First-principles data

Within r2SCAN, HgPd$_{5}$As (space group P4/mmm) is found to have an elastic shear modulus of 46.8 GPa, a Young's modulus of elasticity of 127 GPa, a Poisson ratio (ν) of 0.36, a D$_{calc}$ of 11.7 g cm⁻³, a B of 155 GPa and a universal anisotropic index of 0.39.